Calculated properties

PBEsol+SOC run on tetragonal PbFe5 (P4/mmm), spins ferromagnetic finished: total magnetic moment per atom = 2.05 Bohr magnetons per atom
r2SCAN meta-GGA run on monoclinic Ga5Fe2Ti4 (P2/m) finished: total magnetic moment per atom = 0.10 Bohr magnetons per atom
r2SCAN meta-GGA run on NpSO5, two-dimensional crystal, +1.2% biaxial strain in its plane finished: total magnetic moment per atom = 0.14 Bohr magnetons per atom
r2SCAN meta-GGA run on hexagonal MnV3Nb2 (P6_3/mmc) finished: total magnetic moment per atom = 0.00 Bohr magnetons per atom